Task: estimate the r2SCAN + SOC result for cadmoselite (CdSe) (remark: The undoped crystal's own electrons and holes change the coefficient by 10 μV/K or more up to 10¹⁸ per cm³ at 900 K, and the second set's often at heavier doping and lower temperature too. Those values hang on the gap, and on giving electrons and holes the same relaxation time. r2SCAN usually makes a gap too narrow. HSE06 gives these bands a gap of 1.45 eV).
Answer: undoped conductivity σ along lattice vector a divided by scattering time τ at 600 K 0.00018 ×10¹⁸ per Ω m s, undoped conductivity σ along lattice vector a divided by scattering time τ at 900 K 0.0093 ×10¹⁸ per Ω m s, c-axis electrical conductivity per relaxation time σ/τ of the undoped material at 600 K 0.00019 ×10¹⁸ per Ω m s and c-axis electrical conductivity per relaxation time σ/τ of the undoped material at 900 K 0.0099 ×10¹⁸ per Ω m s

Q: What does r²SCAN give for TaNiRhPd in Pmmm?
A: The average Bader volume of Ta is 12.6 Å³, the average Bader volume of Ni is 11.8 Å³, the average Bader volume of Rh is 15.8 Å³ and the average Bader volume of Pd is 15.5 Å³.

Q: What does r²SCAN give for AgPt(PO4)2 in P-1?
A: The net magnetic moment μ is 0.08 μB per atom.

Task: estimate the HSE result for AgCu5 in Pmmm.
Answer: mean atomic volume 13.0 Å³ per atom